Computed values

Formula, Symmetry, Functional, Extinction coefficient k of the film at 365 nm, Real part of the film's complex refractive index at 365 nm
tetragonal HoFeCoGe2, "I-4m2, #119", "r²SCAN, with independent particles", 2.16, 2.68
cubic RuBe4Si, "F-43m, #216", "r²SCAN, with independent particles", 2.19, 3.91
AlTa7N8, Fm-3m, "r²SCAN, with independent particles", 2.46, 0.96